DFT results

DFT-r2SCAN predicts that CaLa2Cu3Si3 (P-6m2) has a magnetic moment of 0.00 μB per formula unit.